SnGaRbTe3 [Cmcm, no. 63] by r²SCAN+rVV10 -> energy of formation -0.63 eV/atom
ordered Hf0.5Zr0.5O2 [Pc, no. 7], Sc_Hf–Si_Hf pair, an ordered alloy by DFT-HSE06 (remark: some electrons of Sc_Hf–Si_Hf(-3) may be the host's own) -> net spin moment (charge -3) 0 μB
RbCaTiF6 [Imma] by r²SCAN+U -> electron density of states mass 11 m_e, effective density of conduction states at 300 K 9.4e+20 per cm³, distance to the next conduction band of its spin 0.10 eV, distance to the conduction bottom of the other spin 0.59 eV, hole density of states mass 25 m_e, effective density of valence states at 300 K 3.1e+21 per cm³
RhCrO4 [P21/c, no. 14] by r²SCAN+U -> magnetisation 0.20 T, spin polarisation at Fermi level 79 %
PdRh2Ru [R-3m, no. 166] by DFT-r2SCAN -> width of hyperbolic range 0.00 eV, mean interband ε2 from 800 to 2500 nm 103
Ta4C3N [Pm-3m] by DFT-r2SCAN -> strongest Raman line efficiency 0 ×10⁻⁹ per cm per sr, total Raman efficiency 0 ×10⁻⁹ per cm per sr
CdBaSbH [P4/nmm, no. 129] by r²SCAN+rVV10 -> gap slope with pressure -134 meV/GPa, theoretical gap slope with log volume 4.45 eV, theoretical least direct gap slope with log volume 4.45 eV, hydrostatic bulk modulus 33.1 GPa
CaGa4O7 [C2/c] by DFT-r2SCAN -> elastic constant (C11) 155 GPa, elastic constant (C12) 87.6 GPa, elastic constant (C13) 79.3 GPa, elastic constant (C22) 183 GPa, elastic constant (C23) 78.4 GPa, elastic constant (C33) 200 GPa
Sr(OH)2 [Pnma] by DFT-HSE06 -> theoretical band gap 5.92 eV
CaSr2Ba3Te6 [C2/m, no. 12] by r²SCAN+rVV10 and r²SCAN -> hole Frohlich coupling 1.68, hole polaron binding 34 meV, hole polaron mass 0.67 m_e, mean longitudinal polar phonon 20 meV
Mg5BaAs4 [P-3m1, no. 164], point defect Li_Mg, site 1b at 0 0 0.5, in the growth that favours it most by r²SCAN with HSE06 band edges -> formation energy with Fermi level in mid gap 0.07 eV
USrO4 [Pbcm, no. 57] by DFT-r2SCAN -> nearest neighbours (U–O) 1.90 Å, nearest neighbours (Sr–O) 2.50 Å